Computed values

PET-MAD-S 1.6 (machine-learned potential) run on Al3Cd (space group P-6m2, No. 187) finished: cell volume (Z = 1) = 70.28 Å³
r2SCAN meta-GGA run on N5ThY4 (space group R-3m, No. 166) finished: unit cell volume (hexagonal axes) = 456.9 Å³, number of atoms in the cell = 30
DFT-LDA run on F6PdSr (space group Fm-3m, No. 225) finished: volume of the unit cell (Z = 4) = 603.5 Å³
r2SCAN meta-GGA run on rock salt gallium phosphide finished: conventional cell volume = 135.2 Å³, number of atoms in the cell = 8
r2SCAN meta-GGA run on MgPb3Se4 (space group R-3m, No. 166) finished: unit cell volume (hexagonal axes) = 653.2 Å³, number of formula units Z = 3, volume per atom = 27.22 Å³
GGA-PBEsol run on Cu2F6KRb (space group Fm-3m, No. 225) finished: cell volume = 523.8 Å³, number of formula units Z = 4, volume per atom = 13.09 Å³
revPBE run on γ-nickel orthosilicate finished: conventional cell volume (Z = 8) = 547.1 Å³
GGA-PBEsol run on O8Ti3Zr (space group I-42m, No. 121) finished: volume of the unit cell = 242.9 Å³, number of formula units Z = 2, volume per atom = 10.12 Å³
PET-MAD-S 1.6 (machine-learned potential) run on AgCu2In (space group F-43m, No. 216) finished: unit cell volume = 246.6 Å³, number of formula units Z = 4
r²SCAN+rVV10 run on Ca3Cl3Sb (space group Pm-3m, No. 221) finished: unit cell volume = 207.2 Å³, number of atoms in the cell = 7
HSE06 hybrid DFT run on LaScZnIn (space group P42/mmc) finished: conventional cell volume = 204.0 Å³, number of formula units Z = 2, volume per atom = 25.50 Å³
r2SCAN meta-GGA run on BiGeLaO6 (space group P312, No. 149) finished: cell volume V (Z = 1) = 125.5 Å³
AM05 run on AgAuTi4 (space group P4/mmm, No. 123) finished: cell volume V (6 atoms) = 99.93 Å³
vdW-DF-cx run on PbFCl-type BaBrF finished: volume of the conventional unit cell = 146.6 Å³, number of atoms in the cell = 6
rev-vdW-DF2 run on AsClTa (space group R3m, No. 160) finished: conventional cell volume (hexagonal axes, 9 atoms) = 179.3 Å³, volume per atom = 19.92 Å³
r²SCAN+rVV10 run on CrKTe2 (space group Fd-3m, No. 227) finished: cell volume (Z = 16) = 1830 Å³, volume per atom = 28.60 Å³